PET-MAD-S 1.6 (machine-learned potential) predicts that Nb₂Ta₃Si₅ (space group Immm) has a cell volume (20 atoms) of 334.8 Å³.